DFT-PBEsol run on Co1 Cu2 (space group C2/m, No. 12) finished: magnetic moment per atom = 0.53 μB/atom
DFT-r2SCAN run on Fe4 Ge1 V1 (space group C2/m, No. 12) finished: magnetic moment per atom = 1.37 μB/atom
r2SCAN+U run on Ba2 O6 Pu1 Tc1 (space group Fm-3m, No. 225) finished: magnetic moment per atom = 0.00 μB/atom
DFT-r2SCAN run on Fe13 Si2 (space group P-1, No. 2) finished: magnetic moment per atom = 2.17 μB/atom
r2SCAN+rVV10 run on Ba5 In4 S7 Te4 (space group Imm2, No. 44) finished: magnetic moment per atom = 0.00 μB/atom
DFT-r2SCAN run on Ag3 Nb1 S4 (space group P-43m, No. 215) finished: magnetic moment per atom = 0.00 μB/atom
DFT-r2SCAN run on ordered CdTe0.25S0.75 (space group P3m1, No. 156) finished: magnetic moment per atom = 0.00 μB/atom
DFT-r2SCAN run on Co6 Nb1 Sn3 Zr2 (space group Immm, No. 71) finished: magnetic moment per atom = 0.58 μB/atom
DFT-r2SCAN run on As2 Eu4 O1 (space group I4/mmm, No. 139) finished: magnetic moment per atom = 4.00 μB/atom
SCAN run on Ru2O3F (space group Amm2) finished: magnetic moment per atom = 0.06 μB/atom
DFT-r2SCAN run on B1 Li3 O8 P2 (space group C2/c, No. 15) finished: magnetic moment per atom = 0.00 μB/atom
DFT-r2SCAN run on Cr1 Mg2 Pd9 (space group P4/mmm, No. 123) finished: magnetic moment per atom = 0.00 μB/atom
DFT-r2SCAN run on Ba3LaRu2O9 (space group P63/mmc) finished: magnetic moment per atom = 0.00 μB/atom
r2SCAN+rVV10 run on Ce1 Rb1 S4 Ti1 (space group P21/m, No. 11) finished: magnetic moment per atom = 0.14 μB/atom
r2SCAN+U run on double perovskite Ca2FeTaO6 finished: magnetic moment per atom = 0.00 μB/atom
r2SCAN+U run on RbFeOsO6 (space group P312) finished: magnetic moment per atom = 0.00 μB/atom
MS1 run on Ag1 Fe2 Ni3 (space group P4/mmm, No. 123) finished: magnetic moment per atom = 1.28 μB/atom
DFT-r2SCAN run on tantalum metal (space group P6/mmm, No. 191) (remark: the magnetic order is undecided) finished: magnetic moment per atom = 0.03 μB/atom
DFT-r2SCAN run on Au2 O3 Ru1 (space group Pm, No. 6) finished: magnetic moment per atom = 0.04 μB/atom
r2SCAN+U run on As1 Ni1 O3 (space group P1, No. 1) finished: magnetic moment per atom = 0.00 μB/atom
DFT-r2SCAN run on trivanadium tetrasulfide (space group C2/m, No. 12) finished: magnetic moment per atom = 0.00 μB/atom
WC run on Sn1 U1 (space group Pm-3m, No. 221) finished: magnetic moment per atom = 1.55 μB/atom
r2SCAN+rVV10 run on As2 Cr3 O8 (space group P-1, No. 2), lattice fixed to that of Cu3As2O8 finished: magnetic moment per atom = 0.92 μB/atom
DFT-r2SCAN run on In1 O5 Ru1 Sr1 (space group C2/c, No. 15) finished: magnetic moment per atom = 0.00 μB/atom